Simulation summary

Compound & Symmetry & Case & Theory & Remark & Result \\
\hline
La2Ag4Ga3Al & P-4m2 & - & r²SCAN & - & distance between the nearest silver and gallium atoms 2.56 Å; distance between the nearest silver and aluminum atoms 2.62 Å; distance between the nearest lanthanum and gallium atoms 3.36 Å \\
Ga₂RaBr₆ & R3 & sheet, 1 layer & r2SCAN+D3(BJ) & - & cleaving energy 0.14 J/m^2 \\
RuSnMnO₆ & P4₂nm & - & r²SCAN & - & Curie temperature 238 K; θ_CW -396 K \\
SnPt₂Cr & Fm3̄m & - & HLE17 & not the ground state & density of states N(E) averaged over approximately E_F ± 0.2 eV 0.419 states/eV per atom; average Fermi velocity 8.507 10⁵ m/s; spin polarisation of the electronic states near the Fermi level 11.13 %; maximum local spin moment 4.063 Bohr magnetons \\
BaTaO2 & C2/m & - & r²SCAN & - & mean distance d_avg of the 6 nearest atoms from the Ba site 2.774 Å \\
TaS₄At & P1̄ & - & r2SCAN+rVV10 & - & average Bader charge of Ta 1.95 e; average Bader charge of S -0.47 e; average Bader charge of At -0.06 e \\
MoLuO₄ & P2/c & - & r2SCANh & - & theoretical electronic band gap 1.26 eV \\
Ba₃Si₆O₉N₄ & P3 & - & r²SCAN & - & bulk elastic modulus 93 GPa \\